Calculated properties

At the r2SCAN+rVV10 level, hexagonal Br2HPa (P63/mmc) shows an absorption of a small sphere in water (400 to 700 nm) of 4.3 μm²/μm³ and an absorption of a small sphere in water (700 to 1350 nm) of 14 μm²/μm³.
According to r2SCAN shifted to the HSE06 gap, double perovskite Ba2DyO6Ta (Fm-3m) has an onset of direct absorption at 10 per μm of 5.47 eV, a direct absorption at 589 nm of 0.00 per μm and an efficiency of an ideal solar cell 0.5 μm thick by direct absorption of 0.0 %.
At the r2SCAN+rVV10 level, monoclinic CrPSSe3 (C2/m) shows a layer net moment of 3 μB per formula unit, a layer thickness between outermost nuclei of 3.97 Å, a layer spacing in the crystal of 6.45 Å and a shortest contact between layers of 3.69 Å.
According to r2SCAN meta-GGA, monoclinic RuS4Ti2 (C2/m) has an elastic constant (C46) of 18.5 GPa.
At the r2SCAN meta-GGA level, trigonal RaSn2 (P-3m1) shows a shear modulus of 21 GPa and a Young's modulus of 53 GPa.
At the r2SCAN+U+rVV10 level, tetragonal Br2Cl5Cs3Mn2 (I4/mmm) shows a magnetic moment of 0.00 μB per atom.
According to PET-OMat, harmonic, on a structure that the potential relaxed and DFT didn't, Ru3O4 (P2/m) has a lowest optical phonon at Γ (negative if imaginary) by a learned potential of 19 cm⁻¹, a highest phonon at Γ without the LO shift by a learned potential of 673 cm⁻¹, a lowest phonon among the waves that double the cell (negative if imaginary) by a learned potential of -107 cm⁻¹, a most imaginary phonon (negative, or 0 if there is none) by a learned potential of -107 cm⁻¹ and a top of the phonon spectrum by a learned potential of 674 cm⁻¹.
According to HSE06 with spin–orbit coupling, orthorhombic MgSnSr (Pnma) has a undoped Seebeck coefficient (300 K) of -21 μV/K, a undoped Seebeck coefficient (600 K) of -43 μV/K and a undoped Seebeck coefficient (900 K) of -49 μV/K.
According to r2SCAN meta-GGA, LaRh3 on AlGaN2(10-10) has an interface energy of 0.95 J/m².
According to r2SCAN+rVV10, triclinic C12H9Ag3As2N2O12 (P-1) has an energy above hull of 417 meV/atom, a cohesive energy of 4.69 eV/atom and a density of 3.16 g/cm³.
According to HSE06 hybrid DFT, B2 AlPd (Pm-3m) (biaxially strained by +1.2% in the (001) plane) (remark: doubtful: the k-mesh, or the interpolation on it, may be too coarse) has an energy relative to the unstrained cell of 2.925 meV/atom and a mean in-plane stress, positive in tension of 2.586 GPa.
According to r2SCAN meta-GGA, hexagonal Cu2In3Zr3 (P-62m) has a reflectance (450 nm) of 48 %, a reflectance (550 nm) of 55 %, a reflectance (633 nm) of 53 % and a reflectance (650 nm) of 54 %.